## monoclinic ordered ZnSiAs$_{0.5}$P$_{1.5}$ [C2], $\mathrm{V_{As}}$ defect
HSE06 hybrid DFT results
transition level above valence band (+1/0): 0.69 eV
transition level below conduction band (+1/0): 1.21 eV
transition level above valence band (0/-1): 1.15 eV
transition level below conduction band (0/-1): 0.75 eV